* MnPd15Zn4 in P4/mmm: r2SCAN partial DOS of Mn 3d states at E$_F$ per eV and Mn atom 0.24, partial DOS of Pd 4d states at E$_F$ per eV and Pd atom 1.07, partial DOS of Zn 3d states at E$_F$ per eV and Zn atom 0.016
* NdZnIn in P6$_3$/mmc: r2SCAN partial DOS of Nd 5d states at E$_F$ per eV and Nd atom 1.01, partial DOS of Zn 3d states at E$_F$ per eV and Zn atom 0.013, partial DOS of In 5s states at E$_F$ per eV and In atom 0.005, partial DOS of In 5p states at E$_F$ per eV and In atom 0.28
* Cd$_2$Sn$_2$Sb$_3$As in C2: r²SCAN+rVV10 partial DOS of As 4p states at E$_F$ per eV and As atom 0.003
* Ca$_4$Ge$_5$Si$_2$ in P2/m: r2SCAN partial DOS of Ca 3d states at E$_F$ per eV and Ca atom 0.36, partial DOS of Ge 4s states at E$_F$ per eV and Ge atom 0.047, partial DOS of Ge 4p states at E$_F$ per eV and Ge atom 0.31, partial DOS of Si 3p states at E$_F$ per eV and Si atom 0.26
* Y4PtAu3 in Pmm2: r2SCAN partial DOS of Y 4d states at E$_F$ per eV and Y atom 0.89, partial DOS of Pt 5d states at E$_F$ per eV and Pt atom 0.087, partial DOS of Au 5d states at E$_F$ per eV and Au atom 0.044
* Sc$_2$Ni$_2$Pd in P4/mbm: r2SCAN partial DOS of Sc 3d states at E$_F$ per eV and Sc atom 0.52, partial DOS of Ni 3d states at E$_F$ per eV and Ni atom 0.34, partial DOS of Pd 4d states at E$_F$ per eV and Pd atom 0.17
* Ba$_6$IrAg$_2$Au in P2$_1$/c: r2SCAN partial DOS of Ba 5d states at E$_F$ per eV and Ba atom 0.59, partial DOS of Ir 5d states at E$_F$ per eV and Ir atom 0.13, partial DOS of Ag 4d states at E$_F$ per eV and Ag atom 0.014, partial DOS of Au 5d states at E$_F$ per eV and Au atom 0.020
* Ag$_4$Zn$_3$ in P6/mmm: r2SCAN partial DOS of Ag 4d states at E$_F$ per eV and Ag atom 0.046, partial DOS of Zn 3d states at E$_F$ per eV and Zn atom 0.008
* Zr$_2$PdZn$_{16}$ in R3m: r2SCAN partial DOS of Zr 4d states at E$_F$ per eV and Zr atom 1.16, partial DOS of Pd 4d states at E$_F$ per eV and Pd atom 0.17, partial DOS of Zn 3d states at E$_F$ per eV and Zn atom 0.007
* CrMoSe$_4$ in P$\bar{6}$m2: r²SCAN+rVV10 partial DOS of Cr 3d states at E$_F$ per eV and Cr atom 0.26, partial DOS of Mo 4d states at E$_F$ per eV and Mo atom 0.071, partial DOS of Se 4p states at E$_F$ per eV and Se atom 0.068
* cubic TmNi4In intermetallic in F-43m, #216: r2SCAN partial DOS of Tm 5d states at E$_F$ per eV and Tm atom 0.25, partial DOS of Ni 3d states at E$_F$ per eV and Ni atom 0.81, partial DOS of In 5s states at E$_F$ per eV and In atom 0.061, partial DOS of In 5p states at E$_F$ per eV and In atom 0.38
* Ba$_6$In$_5$ in Immm: r2SCAN partial DOS of Ba 5d states at E$_F$ per eV and Ba atom 0.33, partial DOS of In 5s states at E$_F$ per eV and In atom 0.018, partial DOS of In 5p states at E$_F$ per eV and In atom 0.41
* Ni$_2$RhGe in P4/mmm: r2SCAN partial DOS of Ni 3d states at E$_F$ per eV and Ni atom 0.50, partial DOS of Rh 4d states at E$_F$ per eV and Rh atom 0.60, partial DOS of Ge 4s states at E$_F$ per eV and Ge atom 0.12, partial DOS of Ge 4p states at E$_F$ per eV and Ge atom 0.080
* ScCuSi$_2$ in Cmcm: r2SCAN partial DOS of Sc 3d states at E$_F$ per eV and Sc atom 0.34, partial DOS of Cu 3d states at E$_F$ per eV and Cu atom 0.036, partial DOS of Si 3p states at E$_F$ per eV and Si atom 0.091
* CaTeSe$_2$ in P4/mmm: r²SCAN+rVV10 partial DOS of Ca 3d states at E$_F$ per eV and Ca atom 0.015, partial DOS of Te 5s states at E$_F$ per eV and Te atom 0.027, partial DOS of Te 5p states at E$_F$ per eV and Te atom 0.58, partial DOS of Se 4p states at E$_F$ per eV and Se atom 0.20
* MgPtAuIn in P4mm: r2SCAN partial DOS of Pt 5d states at E$_F$ per eV and Pt atom 0.24, partial DOS of Au 5d states at E$_F$ per eV and Au atom 0.064, partial DOS of In 5s states at E$_F$ per eV and In atom 0.11, partial DOS of In 5p states at E$_F$ per eV and In atom 0.30
* Hf$_3$Ti$_2$Ir$_3$ in P6$_3$/mcm: r2SCAN partial DOS of Hf 5d states at E$_F$ per eV and Hf atom 0.87, partial DOS of Ti 3d states at E$_F$ per eV and Ti atom 1.26, partial DOS of Ir 5d states at E$_F$ per eV and Ir atom 0.24
* TiRhSn in P$\bar{6}$2m: r2SCAN partial DOS of Ti 3d states at E$_F$ per eV and Ti atom 0.60, partial DOS of Rh 4d states at E$_F$ per eV and Rh atom 0.29, partial DOS of Sn 5s states at E$_F$ per eV and Sn atom 0.025, partial DOS of Sn 5p states at E$_F$ per eV and Sn atom 0.056
* SrRh$_6$B$_4$ in P6/mmm: r2SCAN partial DOS of Sr 4d states at E$_F$ per eV and Sr atom 0.065, partial DOS of Rh 4d states at E$_F$ per eV and Rh atom 0.36, partial DOS of B 2p states at E$_F$ per eV and B atom 0.16
* Ba$_4$GdTc$_3$O$_{12}$ in C2/m: r2SCAN partial DOS of Ba 5d states at E$_F$ per eV and Ba atom 0.031, partial DOS of Gd 5d states at E$_F$ per eV and Gd atom 0.025, partial DOS of Gd 4f states at E$_F$ per eV and Gd atom 0.028, partial DOS of Tc 4d states at E$_F$ per eV and Tc atom 0.78, partial DOS of O 2p states at E$_F$ per eV and O atom 0.12
* LaYCo2Ge2C in Cm: r2SCAN partial DOS of La 5d states at E$_F$ per eV and La atom 0.49, partial DOS of La 4f states at E$_F$ per eV and La atom 0.075, partial DOS of Y 4d states at E$_F$ per eV and Y atom 0.49, partial DOS of Co 3d states at E$_F$ per eV and Co atom 0.70, partial DOS of Ge 4s states at E$_F$ per eV and Ge atom 0.019, partial DOS of Ge 4p states at E$_F$ per eV and Ge atom 0.26
* Nb$_4$Ru$_5$In in P4/mmm: r2SCAN partial DOS of Nb 4d states at E$_F$ per eV and Nb atom 1.20, partial DOS of Ru 4d states at E$_F$ per eV and Ru atom 0.82, partial DOS of In 5s states at E$_F$ per eV and In atom 0.060, partial DOS of In 5p states at E$_F$ per eV and In atom 0.083
* Ti$_6$Ga$_3$Al in P2$_1$/m: r2SCAN partial DOS of Ti 3d states at E$_F$ per eV and Ti atom 0.70, partial DOS of Ga 4s states at E$_F$ per eV and Ga atom 0.007, partial DOS of Ga 4p states at E$_F$ per eV and Ga atom 0.12, partial DOS of Al 3p states at E$_F$ per eV and Al atom 0.052
* MgTiCo2 in P4/mmm: r2SCAN partial DOS of Ti 3d states at E$_F$ per eV and Ti atom 0.21, partial DOS of Co 3d states at E$_F$ per eV and Co atom 0.18